Simulation summary

* orthorhombic GaSbO<sub>4</sub> (gallium antimonate) (Cmmm), T = 600 K: r²SCAN κ<sub>L</sub> 14 W/(m K), monoisotopic lattice thermal conductivity 15 W/(m K), lattice thermal conductivity κ<sub>L</sub> for 100 nm grains 10 W/(m K), lattice thermal diffusivity 4.1 mm²/s, isochoric heat capacity per unit volume 3.50 MJ/(m³ K), anharmonic phonon linewidth as a percentage of phonon frequency (weighted by heat capacity) 2.2
* monoclinic SrTiO<sub>3</sub> (strontium titanate) (P2<sub>1</sub>/m), T = 600 K: r²SCAN κ<sub>L</sub> 2.7 W/(m K), monoisotopic lattice thermal conductivity 2.7 W/(m K), lattice thermal conductivity κ<sub>L</sub> for 100 nm grains 2.2 W/(m K), lattice thermal diffusivity 1.1 mm²/s, isochoric heat capacity per unit volume 2.35 MJ/(m³ K), anharmonic phonon linewidth as a percentage of phonon frequency (weighted by heat capacity) 5.5
* rhombohedral RbGdO<sub>2</sub> (rubidium gadolinium oxide) (R-3m), T = 600 K: r²SCAN lattice contribution to the thermal conductivity parallel to a 3.8 W/(m K), κ<sub>L</sub>,b 3.8 W/(m K), κ<sub>lat</sub> (c axis) 1.8 W/(m K)
* VPt8 (I4/mmm), at 300 K: r²SCAN (remark: metallic, and in good metals electrons carry most of the heat; the lattice part leaves out scattering by electrons, so may be too high) lattice contribution to the thermal conductivity parallel to a 3.8 W/(m K), κ<sub>L</sub>,b 3.8 W/(m K), κ<sub>lat</sub> (c axis) 5.0 W/(m K)
* LaTeF (P63/mmc), at 300 K: r²SCAN κ<sub>L</sub> 4.6 W/(m K), monoisotopic lattice thermal conductivity 4.7 W/(m K), lattice thermal conductivity κ<sub>L</sub> for 100 nm grains 3.5 W/(m K), lattice thermal diffusivity 2.9 mm²/s, isochoric heat capacity per unit volume 1.62 MJ/(m³ K), anharmonic phonon linewidth as a percentage of phonon frequency (weighted by heat capacity) 1.6
* tetragonal SrCaO<sub>2</sub> (strontium calcium oxide) (P4/mmm), T = 300 K: r²SCAN lattice contribution to the thermal conductivity parallel to a 7.1 W/(m K), κ<sub>L</sub>,b 7.1 W/(m K), κ<sub>lat</sub> (c axis) 6.3 W/(m K)
* orthorhombic CrUSe<sub>3</sub> (chromium uranium selenide) (Pnma), T = 300 K: r²SCAN κ<sub>L</sub> 1.2 W/(m K), monoisotopic lattice thermal conductivity 1.2 W/(m K), lattice thermal conductivity κ<sub>L</sub> for 100 nm grains 0.95 W/(m K), lattice thermal diffusivity 0.67 mm²/s, isochoric heat capacity per unit volume 1.75 MJ/(m³ K), anharmonic phonon linewidth as a percentage of phonon frequency (weighted by heat capacity) 2.5
* monoclinic Ca<sub>5</sub>SnSe<sub>6</sub> (calcium tin selenide) (C2/m), T = 600 K: r²SCAN+rVV10 lattice contribution to the thermal conductivity parallel to a 2.3 W/(m K), κ<sub>L</sub>,b 2.2 W/(m K), κ<sub>lat</sub> (c axis) 2.3 W/(m K)
* rhombohedral Ni<sub>2</sub>FeTaO<sub>6</sub> (nickel iron tantalum oxide) (R3), T = 300 K: r²SCAN+U κ<sub>L</sub> 8.2 W/(m K), monoisotopic lattice thermal conductivity 8.2 W/(m K), lattice thermal conductivity κ<sub>L</sub> for 100 nm grains 4.7 W/(m K), lattice thermal diffusivity 2.7 mm²/s, isochoric heat capacity per unit volume 3.05 MJ/(m³ K), anharmonic phonon linewidth as a percentage of phonon frequency (weighted by heat capacity) 1.9
* trigonal Ba<sub>3</sub>TeSe<sub>2</sub> (P-3m1), T = 300 K: r²SCAN+rVV10 κ<sub>L</sub> 5.4 W/(m K), monoisotopic lattice thermal conductivity 5.5 W/(m K), lattice thermal conductivity κ<sub>L</sub> for 100 nm grains 3.8 W/(m K), lattice thermal diffusivity 5.1 mm²/s, isochoric heat capacity per unit volume 1.06 MJ/(m³ K), anharmonic phonon linewidth as a percentage of phonon frequency (weighted by heat capacity) 0.97
* CdZnSe2 (Cm), at 300 K: r²SCAN+rVV10 κ<sub>L</sub> 4.9 W/(m K), monoisotopic lattice thermal conductivity 5.0 W/(m K), lattice thermal conductivity κ<sub>L</sub> for 100 nm grains 2.7 W/(m K), lattice thermal diffusivity 3.1 mm²/s, isochoric heat capacity per unit volume 1.57 MJ/(m³ K), anharmonic phonon linewidth as a percentage of phonon frequency (weighted by heat capacity) 2.0
* tetragonal Fe<sub>2</sub>GeO<sub>4</sub> (iron orthogermanate) (I4<sub>1</sub>/a), T = 300 K: r²SCAN+U lattice contribution to the thermal conductivity parallel to a 14 W/(m K), κ<sub>L</sub>,b 14 W/(m K), κ<sub>lat</sub> (c axis) 13 W/(m K)
* monoclinic Ca<sub>2</sub>SiF<sub>8</sub> (C2/m), T = 600 K: r²SCAN κ<sub>L</sub> 2.1 W/(m K), monoisotopic lattice thermal conductivity 2.1 W/(m K), lattice thermal conductivity κ<sub>L</sub> for 100 nm grains 2.0 W/(m K), lattice thermal diffusivity 0.67 mm²/s, isochoric heat capacity per unit volume 3.16 MJ/(m³ K), anharmonic phonon linewidth as a percentage of phonon frequency (weighted by heat capacity) 7.6
* triclinic BiInTa<sub>2</sub>O<sub>8</sub> (bismuth indium tantalum oxide) (P-1), T = 300 K: r²SCAN κ<sub>L</sub> 2.2 W/(m K), monoisotopic lattice thermal conductivity 2.2 W/(m K), lattice thermal conductivity κ<sub>L</sub> for 100 nm grains 1.9 W/(m K), lattice thermal diffusivity 0.88 mm²/s, isochoric heat capacity per unit volume 2.54 MJ/(m³ K), anharmonic phonon linewidth as a percentage of phonon frequency (weighted by heat capacity) 3.5
* tetragonal Ba<sub>5</sub>PtSe<sub>4</sub> (barium platinum selenide) (I4/mmm), T = 300 K: r²SCAN+rVV10 κ<sub>L</sub> 4.0 W/(m K), monoisotopic lattice thermal conductivity 4.0 W/(m K), lattice thermal conductivity κ<sub>L</sub> for 100 nm grains 2.9 W/(m K), lattice thermal diffusivity 3.5 mm²/s, isochoric heat capacity per unit volume 1.15 MJ/(m³ K), anharmonic phonon linewidth as a percentage of phonon frequency (weighted by heat capacity) 1.2
* diamond-cubic Ge (Fd-3m), at 600 K: r²SCAN κ<sub>L</sub> 29 W/(m K), monoisotopic lattice thermal conductivity 30 W/(m K), lattice thermal conductivity κ<sub>L</sub> for 100 nm grains 13 W/(m K), lattice thermal diffusivity 16 mm²/s, isochoric heat capacity per unit volume 1.78 MJ/(m³ K), anharmonic phonon linewidth as a percentage of phonon frequency (weighted by heat capacity) 0.99